{"compound": "Sc2Cu2Zn3", "space_group": "C2/m", "method": "DFT (r2SCAN)", "stiffness coefficient c11 [GPa]": 133, "stiffness coefficient c12 [GPa]": 69.3, "stiffness coefficient c13 [GPa]": 79.2, "stiffness coefficient c22 [GPa]": 168, "stiffness coefficient c23 [GPa]": 78.6, "stiffness coefficient c33 [GPa]": 155}
{"compound": "Fe2RhAl4", "space_group": "P2/m", "method": "DFT (r2SCAN)", "stiffness coefficient c44 [GPa]": 62.1, "stiffness coefficient c55 [GPa]": 92.0, "stiffness coefficient c66 [GPa]": 60.9, "stiffness coefficient c15 [GPa]": -11.2, "stiffness coefficient c25 [GPa]": 18.5, "stiffness coefficient c35 [GPa]": -3.1}
{"compound": "CH4NaO7P2Sm", "space_group": "P21/c", "method": "r2SCAN+rVV10", "stiffness coefficient c46 [GPa]": 0.4}
{"compound": "Zr2Al", "space_group": "I4/mcm", "method": "DFT (r2SCAN)", "stiffness coefficient c11 [GPa]": 134, "stiffness coefficient c12 [GPa]": 86.3, "stiffness coefficient c13 [GPa]": 85.5, "stiffness coefficient c33 [GPa]": 159, "stiffness coefficient c44 [GPa]": 73.6, "stiffness coefficient c66 [GPa]": 57.7}
{"compound": "C6H21BN3P", "space_group": "Cc", "method": "r2SCAN+rVV10", "stiffness coefficient c46 [GPa]": 0.5}
{"compound": "Ag5Co2F12", "space_group": "C2/m", "method": "r2SCAN+U", "stiffness coefficient c11 [GPa]": 83.9, "stiffness coefficient c12 [GPa]": 55.3, "stiffness coefficient c13 [GPa]": 43.2, "stiffness coefficient c22 [GPa]": 115, "stiffness coefficient c23 [GPa]": 41.0, "stiffness coefficient c33 [GPa]": 53.1}
{"compound": "TiV(PO4)2", "space_group": "P1", "method": "r2SCAN+U", "stiffness coefficient c24 [GPa]": 2.5, "stiffness coefficient c25 [GPa]": -4.2, "stiffness coefficient c26 [GPa]": -10.5, "stiffness coefficient c34 [GPa]": -7.0, "stiffness coefficient c35 [GPa]": -7.5, "stiffness coefficient c36 [GPa]": -6.6}
{"compound": "FeGa2O4", "space_group": "I41/amd", "method": "r2SCAN+U", "stiffness coefficient c11 [GPa]": 308, "stiffness coefficient c12 [GPa]": 99.8, "stiffness coefficient c13 [GPa]": 159, "stiffness coefficient c33 [GPa]": 272, "stiffness coefficient c44 [GPa]": 102, "stiffness coefficient c66 [GPa]": 31.0}